Simulation summary

Ba8ZnGa2 (C2/m), (110) surface, 16.4 Å film by HSEsol (remark: doubtful: it includes the strain energy of another functional's geometry) → specific surface energy 0.46 J/m^2
LiTl2SnBr5 (Cmc21, orthorhombic), 119Sn Mössbauer spectrum by r²SCAN+rVV10 → Sn isomer shift δ (vs. CaSnO3 or SnO2) 4.06 mm/s, quadrupole splitting ΔEQ of Sn 0.58 mm/s, electric field gradient Vzz at Sn -6.81 ×10²¹ V/m², EFG asymmetry parameter η at the Sn site 0.34
SiO2 (I-42d, tetragonal) by r²SCAN+D3(BJ) → mean electronic dielectric constant ε∞ 2.183, orientationally averaged refractive index in the long-wavelength limit 1.478, ne − no 0.005 [expt.: SiO2 (amorphous): electronic permittivity 2.25, refractive index 1.46 (glass); SiO2 (quartz, P3121): size of the birefringence 0.0087 (single crystal, at 1053 nm)]
Hf2Ni (I4/mcm, tetragonal) by r2SCAN meta-GGA → R at λ = 450 nm 53 %, R at λ = 550 nm 61 %, R at λ = 633 nm 61 %, R at λ = 650 nm 62 %
C8H11Cl2O2PPd (P-1, triclinic) by HSE06 hybrid DFT → calculated Eg 3.84 eV
BaLu2CuO5 (Pnma, orthorhombic) by r2SCAN meta-GGA → dE_g/dP -1.3 meV/GPa, calculated band gap volume deformation potential 0.18 eV, calculated aV (lowest direct gap) 0.18 eV, logarithmic volume derivative of the magnetic moment 0.07, hydrostatic bulk modulus 140 GPa
AcCo4O8 (C2/m, monoclinic) by HSE06 hybrid DFT → largest absolute integrated magnetization in any Co atomic sphere 1.01 Bohr magnetons
KGaTe2 (I4/mcm, tetragonal) by PET-OMAD-S (machine-learned potential) → second-order elastic constant C44 13.10 GPa, ν (Hill average) 0.219, vL (polycrystal) 2.846 km s⁻¹, S-wave velocity of the polycrystalline material 1.707 km s⁻¹, θD^el 179.4 K